DFT results

* C9H20Br5N [I-4, tetragonal]: r2SCAN+rVV10 conventional cell volume (70 atoms) 797.3 Å³, volume per atom 11.39 Å³
* AgLi [Fd-3m, cubic]: r²SCAN cell volume (Z = 16) 527.2 Å³
* In7PrS48Sc24 [R3, rhombohedral]: r2SCANh volume of the unit cell (hexagonal axes, Z = 3) 5174 Å³
* FeNi [R-3m, rhombohedral]: EAM (force field) cell volume V (hexagonal axes, Z = 6) 135.3 Å³
* Ca2P [R-3m, rhombohedral]: PBE+D3 unit-cell volume (hexagonal axes, 9 atoms) 304.7 Å³, volume per atom 33.85 Å³
* O4TiW [Cmmm, orthorhombic]: GGA-PBE unit-cell volume 133.1 Å³, number of formula units Z 2, volume per atom 11.09 Å³
* Ga4Nb4Ni5 [P-43m, cubic]: GGA-PBE unit-cell volume (Z = 1) 197.5 Å³, volume per atom 15.19 Å³
* Al7CuH5LiO14 [R3m, rhombohedral]: r²SCAN volume of the unit cell (hexagonal axes, Z = 3) 671.2 Å³
* Ba3O6W [I4/m, tetragonal]: HSE unit cell volume 335.8 Å³, number of atoms in the cell 20
* IrSn2Y [Cmcm, orthorhombic]: rev-vdW-DF2 cell volume 349.8 Å³, number of formula units Z 4
* CdHSbSr [P3m1, trigonal]: r2SCAN+rVV10 volume of the conventional unit cell (Z = 1) 94.44 Å³
* O6Tc2Th [P-31m, trigonal]: r²SCAN volume of the conventional unit cell (Z = 1) 119.0 Å³